With r²SCAN, we obtain for ScAgS2 [P-421m] a unit cell volume (8 atoms) of 154.8 Å³. With r2SCAN+rVV10, we obtain for tetragonal Ba₂SrHg₂ intermetallic [#139] a unit-cell volume of 385.4 Å³ and a number of formula units Z of 2. With rev-vdW-DF2, we obtain for rhombohedral AgSb₂Te₄ [#166] a cell volume (hexagonal axes, Z = 3) of 625.8 Å³. With PET-MAD-S 1.6 (machine-learned potential), we obtain for orthorhombic cesium mercury bromide (Cs₂HgBr) [#63] a unit cell volume of 813.1 Å³, a number of formula units Z of 4 and a volume per atom of 50.82 Å³. Calculations on monoclinic Cd₂Hg₃S₂Te₆Zn₃ [#5] with PBEsol yield a cell volume V of 939.2 Å³ and a number of atoms in the cell of 32. Calculations on La3ZrO [Pm-3m] with PBEsol yield a unit cell volume (5 atoms) of 125.1 Å³. With r²SCAN, we obtain for monoclinic Ba₂SmTaO₆ (barium samarium tantalate) [#12] a volume of the unit cell of 311.6 Å³ and a number of atoms in the cell of 20. Calculations on B1 lead sulphide with r²SCAN yield a cell volume (8 atoms) of 213.2 Å³. Calculations on rock-salt titanium mononitride [#225] with WC yield a cell volume (Z = 4) of 75.27 Å³ and a volume per atom of 9.409 Å³. With vdW-DF-cx, we obtain for tetragonal barium platinum boride (BaPt₂B₂) [#139] a unit cell volume (10 atoms) of 172.3 Å³. Calculations on rock-salt magnesia with rVV10 yield a unit cell volume (Z = 4) of 76.91 Å³. Calculations on triclinic Ge₂N₈SiTiZn₄ [#1] with r²SCAN yield a unit cell volume (Z = 1) of 180.3 Å³ and a volume per atom of 11.27 Å³.